In the lab, Ni3Sn (P63/mmc) shows a heat capacity of 101 J/(mol K) (290 to 373 K). r²SCAN, quasi-harmonic to first order, at constant pressure, with the electrons' part, if any gives Cu3Au-type Ni₃Sn a r2SCAN-calculated heat capacity Cp at 300 K of 97.2 J/(mol K).
r²SCAN+rVV10, quasi-harmonic to first order, at constant pressure, with the electrons' part, if any predicts that O6 Pt2 Ti1 (P-31m, No. 162) has a r2SCAN-calculated heat capacity Cp at 300 K of 163.8 J/(mol K).
r²SCAN+rVV10, quasi-harmonic to first order, at constant pressure, with the electrons' part, if any gives Ga1 Hg1 Sb1 Te1 (R3m, No. 160) a r2SCAN-calculated heat capacity Cp at 300 K of 96.8 J/(mol K).
r²SCAN, quasi-harmonic to first order, at constant pressure, with the electrons' part, if any predicts that Mg1 Nb2 O6 (Pbcn, No. 60) has a r2SCAN-calculated heat capacity Cp at 300 K of 167.4 J/(mol K).